Simulation summary

Compound	Symmetry	Case	Method	Remark	Result	experiment
WNi2	Immm	-	r2SCAN-L	-	mean atomic volume 12.3 Å³ per atom	-
SrCeP2O8	C2/m	-	DFT-r2SCAN	-	energy above the convex hull 54 meV per atom; atomization energy per atom 5.95 eV per atom; ρ 3.96 g/cm^3	-
Mg2MnI6	P-31m	sheet, 1 layer	r2SCAN+rVV10	-	average distance from each atom to its closest neighbor 2.909 Å; vertical height h between the lowest and highest atoms 3.332 Å; a-axis lattice constant 7.177 Å	-
TaZr3C4	Cmmm	-	DFT-r2SCAN	-	vibrational free energy at 50 K 70 meV per atom; vibrational free energy at 100 K 69 meV per atom; vibrational free energy at 200 K 61 meV per atom; vibrational free energy at 298 K 46 meV per atom; vibrational free energy at 600 K -35 meV per atom; vibrational free energy at 1000 K -197 meV per atom	-
Pt2Sr3Ge2	Immm	-	DFT-r2SCAN	-	main component Vzz of the EFG tensor at Ge 5.40 ×10²¹ V/m²; unsigned quadrupole coupling constant (QCC) of Ge 25.6 MHz; max. NQR freq. (Ge) 4.23 MHz	-
chalcopyrite MgSiN2	-	-	DFT (LDA)	-	calculated VBM–CBM gap 3.37 eV	MgSiN2 (Pna21): band gap 5.6 eV (X-ray emission and absorption)
hexagonal InN (0001)A contacted by orthorhombic WTe2 (001)	-	-	r2SCAN+rVV10 with HSE06 band edges	this method failed a lab check: a barrier's change between two metals on one substrate	n-type Schottky barrier height -0.77 eV; p-type Schottky barrier height 1.45 eV	-
Zn2PdO4	Imma	holes	r2SCAN+SOC	The undoped crystal's own electrons and holes change the coefficient by 10 μV/K or more up to 10¹⁸ per cm³ at 300 K, up to 10²⁰ at 600 K and up to 10²⁰ at 900 K, and the second set's often at heavier doping and lower temperature too. Those values, of which some even have their sign reversed, hang on the gap, and on giving electrons and holes the same relaxation time. r2SCAN usually makes a gap too narrow. HSE06 gives these bands a gap of 1.53 eV	absolute Seebeck coefficient S(T = 600 K) at doping level N = 1e+18 cm⁻³ -152 μV/K; absolute Seebeck coefficient S(T = 600 K) at doping level N = 1e+19 cm⁻³ 16 μV/K; absolute Seebeck coefficient S(T = 600 K) at doping level N = 1e+20 cm⁻³ 262 μV/K; absolute Seebeck coefficient S(T = 600 K) at doping level N = 1e+21 cm⁻³ 116 μV/K	-
Pd5CrS	P4/mmm	-	DFT-r2SCAN	-	elastic modulus c11 206 GPa; elastic modulus c12 146 GPa; elastic modulus c13 123 GPa; elastic modulus c33 218 GPa; elastic modulus c44 45.2 GPa; elastic modulus c66 76.0 GPa	-
CdBeGe2P4	I-4	holes	HSE06+SOC	-	absolute Seebeck coefficient S(T = 600 K) at doping level N = 1e+18 cm⁻³ 587 μV/K; absolute Seebeck coefficient S(T = 600 K) at doping level N = 1e+19 cm⁻³ 391 μV/K; absolute Seebeck coefficient S(T = 600 K) at doping level N = 1e+20 cm⁻³ 215 μV/K; absolute Seebeck coefficient S(T = 600 K) at doping level N = 1e+21 cm⁻³ 94 μV/K	-
VNb2TaN	P4/mmm	-	DFT-r2SCAN	-	free-carrier plasma frequency 4.83 eV; rms Fermi velocity ⟨v_F²⟩^(1/2) 5.65 ×10⁵ m/s; ρλ 12.7 ×10⁻¹⁶ Ω m²; lowest plasma frequency ωp 4.24 eV; max. plasma freq. 5.10 eV; ρ0λ along the best axis 11.4 ×10⁻¹⁶ Ω m²	-
Bi2In2Te5	P-3m1	-	rev-vdW-DF2	-	isolated-layer ionization energy IE (work function if metallic) 5.073 eV; net magnetic moment per unit area of a freestanding monolayer 0 μB per nm²; calculated bandgap difference ΔEg (isolated layer minus bulk crystal) 0.00 eV; ΔE_vac across an isolated layer 0.00 eV	-
SnCo2Hf2	P4/mbm	-	DFT-r2SCAN	-	density of states at the Fermi level with spin-orbit coupling 0.24 per eV per atom	-
NaVCl2F4	C2/m	-	DFT-r2SCAN	-	calculated VBM–CBM gap 1.73 eV	-
WSi2 deposited on AlP (001)	-	-	DFT-r2SCAN	-	interface energy 2.04 J/m²	-
Rh5MnS8	F-43m	-	DFT-r2SCAN	-	Curie temp. 469 K; mean-field ordering temperature 550 K; θCW -303 K; magnon bandwidth 127 meV; quadratic spin-wave dispersion coefficient 2100 meV Å²; micromagnetic exchange stiffness 6.9 pJ/m	-
MgBaSiO4	P63	-	DFT-r2SCAN	signs depend on the cell's orientation	second-order non-linear optical coefficient d33 1.31 pm/V; second-order non-linear optical coefficient d31 -0.76 pm/V	-
TaAlBaO5	Cmce	-	DFT-HSE06	-	calculated Eg^dir 5.11 eV	-
Sr2YbNbO6	P21/c	-	PBE+D3	-	total magnetic moment per atom 0.10 μB/atom	-
zinc blende ZnSe	F-43m	As_Se defect	DFT-HSE06	further charges may be stable	FWHM at 300 K of the luminescence from electron capture by a centre of charge 0 0.34 eV	-
orthorhombic GeS (100)/rhombohedral YI3 (0001)	-	-	r2SCAN+rVV10	-	ideal work of separation 0.24 J/m²; minimum interfacial distance 3.74 Å; interface dipole potential step ΔV 0.10 eV	-
Sr14Sn3As12	R3	(10-11) surface	r2SCAN+rVV10	-	surface energy 0.82 J/m²	-
Hg3BaSb	I4mm	Mössbauer signal from 121Sb nuclei	r2SCAN+rVV10	-	δIS (Sb, rel. to InSb) -0.68 mm/s; Sb quadrupole interaction eQV_zz -7.28 mm/s; main component Vzz of the EFG tensor at Sb 16.6 ×10²¹ V/m²; EFG asymmetry parameter η at the Sb site 0.00	-
Sr5SnSe6	C2/m	-	r2SCAN+rVV10	-	Se a-axis RMS displacement at 298 K 0.101 Å; b-axis RMS displacement of Se at 298 K 0.101 Å; rms displacement of Se along c at 298 K 0.102 Å	-